compound  symmetry  functional  result
monoclinic sodium lead plutonium chloride Na2PbPuCl8  P2/m  r²SCAN+U  n(Cl 3p) per atom summed over filled states 5.4; centre of gravity of the occupied Cl 3p states with respect to the top of the valence band -2.23 eV
tetragonal strontium copper gallium germanide Sr2Cu3GaGe4  P-4m2  r2SCAN meta-GGA  cell volume per atom 18.9 Å³ per atom
triclinic intermetallic Pd7PtAu4  P-1  r2SCAN meta-GGA  spontaneous magnetization 0.080 T; spin polarization P at the Fermi energy -33 %
orthorhombic ordered Zn0.5Cd0.5Se0.25Te0.75  Amm2  r²SCANh  theoretical band gap 1.46 eV